Simulation summary

| compound | space group | theory | relative contribution of polar optical phonons to electron scattering in the pure crystal at 600 K [%] | ratio of the maximum n-type power factor along the best axis to the worst-axis power factor at the same carrier concentration (AMSET, 600 K) | AMSET-calculated best-axis power factor (PF) at 600 K, maximized over electron concentration [μW/(cm K²)] | σ (AMSET, ne = 10¹⁹ cm⁻³, T = 600 K) [S/cm] | electron mobility at n = 10¹⁹ cm⁻³ and 600 K (AMSET) [cm² V⁻¹ s⁻¹] |
|---|---|---|---|---|---|---|---|
| LiAlTe2 | I-42d | AMSET without the carriers' screening of phonons (r2SCAN's bands fitted to HSE06's, with spin-orbit coupling) | 94 | 1.1 | 15.4 | 51 | 32 |
| tetragonal copper magnesium aluminum selenide CuMg2AlSe4 | I-42m | AMSET without the carriers' screening of phonons (r2SCAN's bands fitted to HSE06's, with spin-orbit coupling) | 95 | 1.0 | 4.4 | 120 | 75 |